TiFePtGa (space group F-43m); r²SCAN + spin-orbit coupling; m_L(Pt) with spins along the c direction 0.025 μB
HfSiO4 (space group I41/amd), electrons; HSE06 + spin-orbit coupling; Seebeck coefficient α for a doping density of 1e+18/cm³ at 900 K -846 uV/K; Seebeck coefficient α for a doping density of 1e+19/cm³ at 900 K -648 uV/K; Seebeck coefficient α for a doping density of 1e+20/cm³ at 900 K -449 uV/K; Seebeck coefficient α for a doping density of 1e+21/cm³ at 900 K -250 uV/K
SbTe (space group P-3m1); r²SCAN+rVV10; B_0 33 GPa
Ca2AuN (space group Cmcm); HSE06 hybrid DFT; calculated band-gap energy (incl. SOC) 0.00 eV